DFT results

SrIrSn3 (I4mm, No. 107) by DFT-r2SCAN -> modulus of rigidity 28.3 GPa, elastic modulus 75.6 GPa, Poisson's ratio (μ) 0.33, ρ 8.19 g/cm³, bulk modulus B 75.4 GPa, universal anisotropic index 0.25
RbBi(SCN)4 (P2_12_12, No. 18) by DFT-r2SCAN -> modulus of rigidity 8.5 GPa, elastic modulus 20.7 GPa, Poisson's ratio (μ) 0.22, ρ 3.02 g/cm³, bulk modulus B 11.6 GPa, universal anisotropic index 0.91
TaPd6Ga (P4/mmm) by DFT-r2SCAN -> modulus of rigidity 85.2 GPa, elastic modulus 223 GPa, Poisson's ratio (μ) 0.31, ρ 12.4 g/cm³, bulk modulus B 196 GPa, universal anisotropic index 0.29
Hf3Au2 (I4/mmm, No. 139) by DFT-r2SCAN -> modulus of rigidity 56.5 GPa, elastic modulus 148 GPa, Poisson's ratio (μ) 0.31, ρ 15.4 g/cm³, bulk modulus B 133 GPa, universal anisotropic index 1.1
V8Mn2Fe (C2/m, No. 12) by DFT-r2SCAN -> modulus of rigidity 81 GPa
AgCdAlTe3 (Cm) by r2SCAN+rVV10 -> modulus of rigidity 14.9 GPa, elastic modulus 40.4 GPa, Poisson's ratio (μ) 0.36, ρ 5.50 g/cm³, bulk modulus B 46.6 GPa, universal anisotropic index 0.93
CrPt9Zn2 (P4/mmm, No. 123) by DFT-r2SCAN -> modulus of rigidity 85.7 GPa, elastic modulus 229 GPa, Poisson's ratio (μ) 0.34, ρ 18.2 g/cm³, bulk modulus B 235 GPa, universal anisotropic index 0.35
ZrHg3 (Pm-3m, No. 221) by DFT-r2SCAN -> modulus of rigidity 21.4 GPa, elastic modulus 59.7 GPa, Poisson's ratio (μ) 0.40, ρ 13.4 g/cm³, bulk modulus B 94.9 GPa, universal anisotropic index 5.9
BaRhTaO6 (P312, No. 149) by DFT-r2SCAN -> modulus of rigidity 34.1 GPa, elastic modulus 91.3 GPa, Poisson's ratio (μ) 0.34, ρ 6.20 g/cm³, bulk modulus B 88.4 GPa, universal anisotropic index 1.5
Y2InGe2 (P4/mbm) by DFT-r2SCAN -> modulus of rigidity 35.6 GPa, elastic modulus 92.1 GPa, Poisson's ratio (μ) 0.29, ρ 6.38 g/cm³, bulk modulus B 73.8 GPa, universal anisotropic index 0.65
SrZnAl2 (Cmcm) by DFT-r2SCAN -> modulus of rigidity 32.6 GPa, elastic modulus 79.8 GPa, Poisson's ratio (μ) 0.23, ρ 3.78 g/cm³, bulk modulus B 46.6 GPa, universal anisotropic index 0.88
VSe4 (C2/c, No. 15) by r2SCAN+rVV10 -> modulus of rigidity 10.5 GPa, elastic modulus 27.2 GPa, Poisson's ratio (μ) 0.29, ρ 4.98 g/cm³, bulk modulus B 19.1 GPa, universal anisotropic index 4.1